vdW-DF3-opt2 predicts that MgYAu2Ga2 [P-3m1] has a unit cell volume (6 atoms) of 114.6 Å³.
PET-OMAD-S (machine-learned potential) predicts that GaIn2 [I4/mmm, tetragonal] has a unit cell volume (6 atoms) of 138.5 Å³ and a volume per atom of 23.09 Å³.
PET-OMat-S (machine-learned potential) gives Ga4P2AsSb [Cm, monoclinic] a unit cell volume of 379.0 Å³, a number of atoms in the cell of 16 and a volume per atom of 23.69 Å³.
r2SCAN gives Gd2Pd5Ag [P4/mmm] a unit cell volume of 141.7 Å³ and a number of atoms in the cell of 8.
PBEsol gives HfZrNi4 [P-3m1] a unit cell volume of 160.7 Å³, a number of atoms in the cell of 12 and a volume per atom of 13.40 Å³.
PBE0 predicts that ZnLuF5 [C2/c, monoclinic] has a unit cell volume of 400.7 Å³, a number of formula units Z of 4 and a volume per atom of 14.31 Å³.
PBEsol gives ordered LiCl0.5Br0.5 [P3m1, trigonal] a unit cell volume (4 atoms) of 89.09 Å³ and a volume per atom of 22.27 Å³.
vdW-DF-cx gives BiLaCs2Te4 [P2/m, monoclinic] a unit cell volume (Z = 1) of 332.4 Å³ and a volume per atom of 41.55 Å³.
r²SCAN+rVV10 gives Au3MoP2 [Cm, monoclinic] a unit cell volume of 2327 Å³, a number of atoms in the cell of 144 and a volume per atom of 16.16 Å³.
r²SCANh gives MgSrH4 [Cmc21, orthorhombic] a unit cell volume of 296.9 Å³, a number of atoms in the cell of 24 and a volume per atom of 12.37 Å³.
r2SCAN predicts that AlCuPt2 [P4/mmm, tetragonal] has a unit cell volume (4 atoms) of 55.00 Å³.
PET-OMat-S (machine-learned potential) gives Hf2FeNaO6 [I-42m, tetragonal] (remark: not the ground state) a unit cell volume of 246.7 Å³, a number of formula units Z of 2 and a volume per atom of 12.34 Å³.
PBE gives FeF4 [P-1, triclinic] a unit cell volume of 214.9 Å³ and a number of formula units Z of 3.
PBE gives AlB2-type ScB2 a unit cell volume of 30.11 Å³ and a number of formula units Z of 1.
r2SCAN predicts that Bi2Li8O7 [Cm, monoclinic] has a unit cell volume of 405.6 Å³ and a number of atoms in the cell of 34.
r²SCAN+rVV10 predicts that Al3Os [P42/mnm, tetragonal] has a unit cell volume of 280.2 Å³, a number of atoms in the cell of 16 and a volume per atom of 17.51 Å³.